Calculated properties

[r2SCAN] orthorhombic KNb3O8 [Cmcm], at 300 K: ω at 50% κ_ph accumulation (100 nm grains) = 87 cm⁻¹, ω at 90% κ_ph accumulation (100 nm grains) = 397 cm⁻¹
[r2SCAN] tetragonal CuMgO2 [I41/amd], at 300 K: ω at 50% κ_ph accumulation (100 nm grains) = 147 cm⁻¹, ω at 90% κ_ph accumulation (100 nm grains) = 396 cm⁻¹